Simulation summary

HSE06 hybrid DFT predicts that substitutional molybdenum on the lanthanum site in a-LaO (atomic ratio La:O = 40:60) (mean across sites) (remark: this method failed its lab check; a learned potential made the glass) has a transition level above valence band (+3/+2) of 2.34 eV, a transition level below conduction band (+3/+2) of 2.44 eV, a transition level above valence band (+2/+1) of 2.87 eV, a transition level below conduction band (+2/+1) of 1.91 eV, a transition level above valence band (+1/0) of 3.35 eV and a transition level below conduction band (+1/0) of 1.42 eV. DD-RSH-CAM predicts that antisite yttrium on the rubidium sublattice in RbYS2 (R-3m) (remark: further charges may be stable) has a transition level above valence band (+2/+1) of 3.38 eV and a transition level below conduction band (+2/+1) of 0.69 eV. HSE06 hybrid DFT predicts that substitutional nitrogen on the selenium site in Cu2MgSiSe2S2 (Fmm2) (remark: further charges may be stable) has a transition level above valence band (0/-1) of 0.54 eV and a transition level below conduction band (0/-1) of 1.87 eV. HSE06 hybrid DFT predicts that substitutional boron on the aluminum site in a-AlN (atomic ratio Al:N = 50:50) (mean across sites) (remark: this method failed its lab check in oxides; a learned potential made the glass; the carrier often lies away from the defect) has a transition level above valence band (+1/0) of 0.61 eV, a transition level below conduction band (+1/0) of 2.91 eV, a transition level above valence band (0/-1) of 3.35 eV and a transition level below conduction band (0/-1) of 0.17 eV. DD-RSH-CAM predicts that substitutional thulium on the tellurium site in magnesium tellurite molybdate (MgMoTeO6) (P21212) (remark: 4f levels left out) has a transition level above valence band (+1/0) of 2.02 eV, a transition level below conduction band (+1/0) of 3.22 eV, a transition level above valence band (0/-1) of 2.16 eV and a transition level below conduction band (0/-1) of 3.09 eV. r2SCAN with HSE06 band edges predicts that a native chlorine interstitial in AgBiSCl2 (Cmcm) has a transition level above valence band (+1/-1) of 0.79 eV and a transition level below conduction band (+1/-1) of 1.17 eV. HSE06 hybrid DFT gives S on Zn's site in ZnS (P3m1) (site 1b at 1/3 2/3 0.13) a transition level above valence band (+2/+1) of 0.06 eV, a transition level below conduction band (+2/+1) of 3.32 eV, a transition level above valence band (+1/0) of 0.71 eV, a transition level below conduction band (+1/0) of 2.68 eV, a transition level above valence band (0/-1) of 2.00 eV and a transition level below conduction band (0/-1) of 1.39 eV. HSE06 hybrid DFT gives substitutional hafnium on the lanthanum site in a-LaAlO (atomic ratio La:Al:O = 20:20:60) (mean across sites) (remark: this method failed its lab check; a learned potential made the glass) a transition level above valence band (+1/0) of 4.61 eV, a transition level below conduction band (+1/0) of 0.66 eV, a transition level above valence band (0/-1) of 4.79 eV, a transition level below conduction band (0/-1) of 0.48 eV, a transition level above valence band (+1/-1) of 4.70 eV and a transition level below conduction band (+1/-1) of 0.57 eV. HSE06 hybrid DFT gives O on S's site in La2S3 (Pnma) (site 4c at 0.01 0.25 0.39) a transition level above valence band (+1/0) of 0.18 eV and a transition level below conduction band (+1/0) of 1.55 eV. r2SCAN with HSE06 band edges gives Al vacancy in Hf2Pd2AlSb (I-42d) a transition level above valence band (+3/+2) of 0.06 eV, a transition level below conduction band (+3/+2) of 0.63 eV, a transition level above valence band (+2/+1) of 0.20 eV, a transition level below conduction band (+2/+1) of 0.49 eV, a transition level above valence band (+1/0) of 0.32 eV and a transition level below conduction band (+1/0) of 0.37 eV. HSE06 hybrid DFT predicts that substitutional gallium on the germanium site in potassium germanyl phosphate (KGeO(PO4)) (Pna21) (crystallographic site 4a located at 0.13, 0.5, 0.56) has a transition level above valence band (+1/-1) of 1.35 eV and a transition level below conduction band (+1/-1) of 4.29 eV. r2SCAN with HSE06 band edges gives substitutional vanadium on the beryllium site in zinc blende beryllium selenide (F-43m) a transition level above valence band (+1/0) of 1.70 eV, a transition level below conduction band (+1/0) of 1.79 eV, a transition level above valence band (0/-1) of 3.42 eV and a transition level below conduction band (0/-1) of 0.07 eV.